Calculations on monoclinic Fe2NbTe3 in P2_1/m, #11 with r2SCAN+rVV10 yield a modulus of rigidity (G) of 20.1 GPa, a Young modulus of 49.5 GPa, a Poisson's ratio (μ) of 0.23, a mass density of 6.74 g/cm³, a bulk modulus of elasticity of 27.0 GPa and a universal elastic anisotropy index of 2.7.